YMnO3 (P21/m, no. 11) | r²SCAN+U | energy above hull: 41 meV/atom | density: 5.02 g/cm³; vs measured: YMnO3 (hexagonal, P63cm): density 5.14 g/cm³ (single crystal)
Cu3RuO4 (P-1, no. 2) | r²SCANh | calculated band gap: 1.05 eV
InNbP2O8 (C2/m, no. 12), at 6 GPa | HSE06+BSE | binding energy of the lowest direct exciton: 0.662 eV | energy of the lowest bright exciton: 1.364 eV
HfZr2InN (P4/mmm, no. 123) | r2SCAN | field gradient Vzz (Hf): -52.4 ×10²¹ V/m² | field gradient's asymmetry (Hf): 0.00 | quadrupole coupling size (Hf): 4266 MHz | highest NQR line (Hf): 914 MHz | field gradient Vzz (Zr): -12.4 ×10²¹ V/m² | field gradient's asymmetry (Zr): 0.11
Na3YBr6 (P21/c) | r²SCAN+rVV10 | bulk over shear modulus: 2.10 | longitudinal sound speed: 3.07 km/s | transverse sound speed: 1.66 km/s | mean sound speed: 1.85 km/s | Debye temperature: 180 K | minimum lattice thermal conductivity: 0.38 W/(m K)
SiSe2 (P21/c, no. 14), P incorporated on the Si sublattice, site 4e at 0.34 0.15 0.72 | r²SCAN+rVV10 with HSE06 band edges | transition level above valence band (+1/0): 1.43 eV | transition level below conduction band (+1/0): 1.66 eV | transition level above valence band (0/-1): 1.82 eV | transition level below conduction band (0/-1): 1.26 eV
CdZn3Se4 (P-43m), Al on Zn's site, in the growth that favours it most | r²SCAN with HSE06 band edges | formation energy with Fermi level in mid gap: -0.36 eV
PdPtAu14 (Amm2, no. 38) | r2SCAN | electrons per atom (filled shells, Pd 4d): 9.4 | band centre from the Fermi level (filled shells, Pd 4d): -2.10 eV | electrons per atom (filled shells, Pt 5d): 9.2 | band centre from the Fermi level (filled shells, Pt 5d): -2.36 eV | electrons per atom (filled shells, Au 5d): 9.8 | band centre from the Fermi level (filled shells, Au 5d): -4.24 eV